At the r2SCAN+rVV10 level, YTl$_{2}$NaCl$_{6}$ in R$\bar{3}$ shows a density of states effective mass for electrons of 0.78 m_0, an effective DOS N$_{c}$ (T = 300 K) of 1.7e+19 per cm³, an E$_{CB2}$ − E$_{CB1}$ of 0.47 eV, an effective mass (holes) of 3.3 m_0, a hole DOS effective mass of 5.1 m_0 and a N$_{v}$ at room temperature of 2.9e+20 per cm³.
At the r2SCAN+rVV10 level, C$_{3}$H$_{12}$NNaO$_{8}$P$_{2}$ in P$\bar{1}$ shows a density of states effective mass for electrons of 1.5 m_0, an effective DOS N$_{c}$ (T = 300 K) of 4.8e+19 per cm³, an E$_{CB2}$ − E$_{CB1}$ of 0.41 eV, an effective mass (holes) of 14 m_0, a hole DOS effective mass of 10 m_0 and a N$_{v}$ at room temperature of 8.3e+20 per cm³.
According to r2SCAN+U, FeSnF4 in P21/c has a density of states effective mass for electrons of 0.63 m_0, an effective DOS N$_{c}$ (T = 300 K) of 1.3e+19 per cm³, a gap to the next-higher conduction band in the same spin channel of 0.99 eV, an effective mass (holes) of 5.7 m_0, a hole DOS effective mass of 5.0 m_0 and a N$_{v}$ at room temperature of 2.8e+20 per cm³.
According to DFT-r2SCAN, Pu$_{2}$BiNa$_{3}$S$_{6}$ in C2/m has a density of states effective mass for electrons of 11 m_0, an effective DOS N$_{c}$ (T = 300 K) of 8.9e+20 per cm³, a gap to the next-higher conduction band in the same spin channel of 0.00 eV, a hole DOS effective mass of 21 m_0, a N$_{v}$ at room temperature of 2.5e+21 per cm³ and a spacing between the uppermost valence band and the next one of like spin of 0.00 eV.
At the r2SCAN+rVV10 level, C8H5F2N3S in P21/c shows a density of states effective mass for electrons of 7.9 m_0, an effective DOS N$_{c}$ (T = 300 K) of 5.6e+20 per cm³, an E$_{CB2}$ − E$_{CB1}$ of 0.00 eV, an effective mass (holes) of 15 m_0, a hole DOS effective mass of 11 m_0 and a N$_{v}$ at room temperature of 9.7e+20 per cm³.
According to r2SCAN+rVV10, C2H6Br2S in P21/c has a density of states effective mass for electrons of 10 m_0, an effective DOS N$_{c}$ (T = 300 K) of 8.3e+20 per cm³, an E$_{CB2}$ − E$_{CB1}$ of 0.00 eV, an effective mass (holes) of 4.7 m_0, a hole DOS effective mass of 8.0 m_0 and a N$_{v}$ at room temperature of 5.7e+20 per cm³.
According to r2SCAN+rVV10, KZrSe2F in P21/m has a density of states effective mass for electrons of 3.4 m_0, an effective DOS N$_{c}$ (T = 300 K) of 1.6e+20 per cm³, an E$_{CB2}$ − E$_{CB1}$ of 0.25 eV, an effective mass (holes) of 0.48 m_0, a hole DOS effective mass of 1.8 m_0 and a N$_{v}$ at room temperature of 6.1e+19 per cm³.
At the DFT-r2SCAN level, V$_{2}$PaTl$_{3}$S$_{6}$ in C2/m shows a density of states effective mass for electrons of 0.83 m_0, an effective DOS N$_{c}$ (T = 300 K) of 1.9e+19 per cm³, a gap to the next-higher conduction band in the same spin channel of 0.58 eV, an effective mass (holes) of 6.3 m_0, a hole DOS effective mass of 8.0 m_0 and a N$_{v}$ at room temperature of 5.7e+20 per cm³.
According to r2SCAN+U, Ag5Ni2F12 in C2/m has a density of states effective mass for electrons of 6.0 m_0, an effective DOS N$_{c}$ (T = 300 K) of 3.7e+20 per cm³, a gap to the next-higher conduction band in the same spin channel of 0.01 eV, an energy distance to the bottom of the conduction band of opposite spin of 0.04 eV, an effective mass (holes) of 14 m_0 and a hole DOS effective mass of 16 m_0.
According to DFT-r2SCAN, GaCsO$_{2}$ in Cmce has a density of states effective mass for electrons of 0.38 m_0, an effective DOS N$_{c}$ (T = 300 K) of 5.8e+18 per cm³, an E$_{CB2}$ − E$_{CB1}$ of 1.98 eV, an effective mass (holes) of 4.8 m_0, a hole DOS effective mass of 6.1 m_0 and a N$_{v}$ at room temperature of 3.7e+20 per cm³.
At the DFT-r2SCAN level, magnesium tungsten oxide in C2/c shows a density of states effective mass for electrons of 12 m_0, an effective DOS N$_{c}$ (T = 300 K) of 1.1e+21 per cm³, an E$_{CB2}$ − E$_{CB1}$ of 0.29 eV, an effective mass (holes) of 2.9 m_0, a hole DOS effective mass of 5.8 m_0 and a N$_{v}$ at room temperature of 3.5e+20 per cm³.
At the DFT-r2SCAN level, TiCr$_{3}$Na$_{3}$S$_{8}$ in R$\bar{3}$m shows a density of states effective mass for electrons of 3.1 m_0, an effective DOS N$_{c}$ (T = 300 K) of 1.3e+20 per cm³, a gap to the next-higher conduction band in the same spin channel of 0.00 eV, an effective mass (holes) of 1.6 m_0, a hole DOS effective mass of 2.8 m_0 and a N$_{v}$ at room temperature of 1.2e+20 per cm³.